DFT results

Q: What does r²SCAN give for Rb3K7Cd3O8 (Cm)?
A: The volume of the unit cell is 854.7 Å³, the number of atoms in the cell is 42 and the volume per atom is 20.35 Å³.

Task: estimate the GGA-PBEsol result for Bi2CuO4 (copper bismuth oxide) (I4/mmm).
Answer: volume of the unit cell (Z = 2) 189.7 Å³

Task: estimate the GGA-PBEsol result for Cd2HgZn3O6 (P3m1).
Answer: volume of the unit cell (Z = 1) 166.9 Å³ and volume per atom 13.91 Å³

Task: estimate the r²SCAN result for Mn3V9Si4 (Pm-3m) (remark: doubtful).
Answer: volume of the unit cell (Z = 1) 200.3 Å³

Q: What does AM05 give for NaLiBe2As2 (P-3m1)?
A: The volume of the unit cell is 100.9 Å³, the number of atoms in the cell is 6 and the volume per atom is 16.81 Å³.

Q: What does r2SCAN+rVV10 give for MgAlInHfO6 (R3)?
A: The volume of the unit cell (hexagonal axes, 30 atoms) is 326.7 Å³.

Task: estimate the r²SCAN result for stannite-type copper cadmium tin selenide.
Answer: volume of the unit cell (Z = 2) 393.4 Å³

Q: What does r²SCAN give for MnPtAs (F-43m)?
A: The volume of the unit cell (Z = 4) is 215.3 Å³.

Task: estimate the r²SCAN result for ScNb3B8 (P6/mmm).
Answer: volume of the unit cell 111.8 Å³, number of atoms in the cell 12 and volume per atom 9.320 Å³

Task: estimate the WC result for KSrMg4 (F-43m).
Answer: volume of the unit cell 756.0 Å³ and number of atoms in the cell 24

Q: What does GGA-PBEsol give for TaNiGe2 (I4/mmm)?
A: The volume of the unit cell (Z = 2) is 116.5 Å³ and the volume per atom is 14.56 Å³.

Q: What does AM05 give for ilmenite-type zinc metastannate (R-3)?
A: The volume of the unit cell (hexagonal axes) is 347.3 Å³ and the number of formula units Z is 6.